BiI2Cl (C2/m, monoclinic)
functional: r2SCAN+rVV10
net moment: 0.00 μB per atom